DFT results

When HfPdBi intermetallic (I4mm) is calculated with rev-vdW-DF2, the conventional cell volume is 134.1 Å³ and the number of formula units Z is 2.
We ran PBEsol on bismuth chromium aluminum oxide (Bi2CrAlO6) (R3) and found that its conventional cell volume (hexagonal axes) is 340.0 Å³, its number of atoms in the cell is 30 and its volume per atom is 11.33 Å³.
We ran SOGGA on RbAgPo (P4/nmm) and found that its conventional cell volume is 199.6 Å³ and its number of atoms in the cell is 6.
We ran r2SCAN on Cs2AcIO6 (R-3m) and found that its conventional cell volume (hexagonal axes, Z = 6) is 1166 Å³.
When platinum palladium ruthenium silicide (Pt2Pd3RuSi3) (Pm) is calculated with PET-OMat-S (machine-learned potential), the conventional cell volume (Z = 1) is 131.7 Å³ and the volume per atom is 14.63 Å³.
When Sn2SiGe3 (P3m1) is calculated with r²SCAN+rVV10, the conventional cell volume (12 atoms) is 313.1 Å³ and the volume per atom is 26.09 Å³.
When Zn5SSe3Te (Imm2) is calculated with Stillinger-Weber (force field), the conventional cell volume (20 atoms) is 469.0 Å³.
We ran r²SCAN+rVV10 on ScPd3B (Pm-3m) and found that its conventional cell volume is 73.35 Å³ and its number of formula units Z is 1.
We ran r²SCAN+rVV10 on cesium mercury selenide (Cs2Hg3Se4) (C222) and found that its conventional cell volume is 572.8 Å³ and its number of atoms in the cell is 18.
We ran r2SCAN on YIn4 intermetallic (P2_1/m) and found that its conventional cell volume is 249.7 Å³, its number of atoms in the cell is 10 and its volume per atom is 24.97 Å³.
We ran PBEsol on sodium cerium yttrium selenide (Na2CeYSe4) (C2/m) and found that its conventional cell volume is 413.1 Å³, its number of atoms in the cell is 16 and its volume per atom is 25.82 Å³.
When MgZr2Zn intermetallic (P4mm) is calculated with HSE06, the conventional cell volume is 83.31 Å³ and the number of formula units Z is 1.
We ran r²SCAN+rVV10 on Au3Ag (P-6m2) and found that its conventional cell volume is 69.06 Å³ and its number of formula units Z is 1.
We ran r2SCAN on Ti3O (I4/mmm) and found that its conventional cell volume (8 atoms) is 108.1 Å³.
We ran r2SCAN on strontium oxide (Sr4O3) (P-3m1) and found that its conventional cell volume (77 atoms) is 1634 Å³.
We ran r2SCAN on CdBe4S2Se3 (Imm2) and found that its conventional cell volume (20 atoms) is 359.9 Å³.
When CdO (cadmium(II) oxide) (Fm-3m) is calculated with r2SCAN, the conventional cell volume (Z = 4) is 104.2 Å³ and the volume per atom is 13.03 Å³.
When RbEu2Cl6 (P-31m) is calculated with r²SCAN+rVV10, the conventional cell volume (Z = 1) is 304.8 Å³ and the volume per atom is 33.87 Å³.
We ran PET-OMat-S (machine-learned potential) on Sr4BiSbBr2 (P2_1/m) and found that its conventional cell volume (16 atoms) is 614.5 Å³ and its volume per atom is 38.41 Å³.
We ran r2SCAN on tantalum tungsten silicide (Ta3WSi2) (Fmm2) and found that its conventional cell volume (24 atoms) is 374.4 Å³.
We ran SevenNet-0 (machine-learned potential) on ZrSi2 (Cmcm) and found that its conventional cell volume is 202.8 Å³ and its number of atoms in the cell is 12.
We ran r2SCAN on beryllium cadmium oxide (BeCd2O3) (Imm2) and found that its conventional cell volume is 148.0 Å³, its number of atoms in the cell is 12 and its volume per atom is 12.34 Å³.
When ScInN2 (Cm) is calculated with PBEsol, the conventional cell volume is 283.7 Å³ and the number of formula units Z is 6.
We ran r2SCAN on cesium niobium vanadium sulfide (Cs2NbVS5) (Cm) and found that its conventional cell volume is 554.6 Å³, its number of atoms in the cell is 18 and its volume per atom is 30.81 Å³.